Within r2SCAN+rVV10, SrYCuCoO5 [P4mm] is found to have a magnetic moment of 0.00 μB per formula unit.